{"formula": "YSH", "sg": "#194", "xc": "SCAN+rVV10", "volume of the unit cell (Z = 2) [Å³]": 90.07}
{"formula": "TaPd6Sn", "sg": "#123", "xc": "MACE-MPA-0 (machine-learned potential)", "volume of the unit cell [Å³]": 128.7, "number of atoms in the cell": 8}
{"formula": "WMo7", "sg": "#10", "xc": "PBE", "volume of the unit cell [Å³]": 126.5, "number of formula units Z": 1}
{"formula": "Ge4SSeTe2", "sg": "Cmmm", "xc": "vdW-DF-cx", "volume of the unit cell [Å³]": 391.7, "number of formula units Z": 2, "volume per atom [Å³]": 24.48}
{"formula": "Ba4In6O13", "sg": "Iba2", "xc": "r²SCAN", "volume of the unit cell (Z = 4) [Å³]": 1454}
{"formula": "Mg3Sn5O8", "sg": "Cmm2", "xc": "r2SCAN+D3(BJ)", "volume of the unit cell [Å³]": 551.2, "number of atoms in the cell": 32, "volume per atom [Å³]": 17.22}
{"formula": "monoclinic Y2O3", "sg": "C2/m", "xc": "r2SCAN+rVV10", "volume of the unit cell (30 atoms) [Å³]": 408.9}
{"formula": "Hf2MnRh", "sg": "#225", "xc": "PBEsol", "volume of the unit cell (Z = 4) [Å³]": 255.6}